LDA predicts that NiCo2Al2 intermetallic (#156) (remark: doubtful; another spin order may be lower) has a total magnetic moment per formula unit of 1.07 μB. r²SCAN gives Mn3GaN (Cmcm) a net magnetic moment of 2.9 μB/formula unit. HSE06+D3 predicts that indium iodide (InI) (#63) has a total magnetization per formula unit of 0.00 μB. r2SCAN+rVV10 gives TiNb2Se4S2 (#160) a total spin moment per formula unit of 1.75 μB.